Ca2ScHfBi4 in P2/m
functional: r2SCAN+rVV10
average interband dielectric loss factor ε″ over the 800–2500 nm band: 16

Ba2Pd in Pnma
functional: r2SCAN
average interband dielectric loss factor ε″ over the 800–2500 nm band: 27

Dy4Ni2InGe4 in C2/m
functional: r2SCAN
average interband dielectric loss factor ε″ over the 800–2500 nm band: 25

Ca2AgSn in Fm-3m
functional: r2SCAN
average interband dielectric loss factor ε″ over the 800–2500 nm band: 18

La2MgSn9 in P4/mmm
functional: r2SCAN
average interband dielectric loss factor ε″ over the 800–2500 nm band: 80

Rh7Ir5 in Cmmm
functional: r2SCAN
average interband dielectric loss factor ε″ over the 800–2500 nm band: 66

Ba2PdCu3Sb4 in P-4m2
functional: r2SCAN
average interband dielectric loss factor ε″ over the 800–2500 nm band: 27

Ta2Ga3Al3 in P-4m2
functional: r2SCAN
average interband dielectric loss factor ε″ over the 800–2500 nm band: 10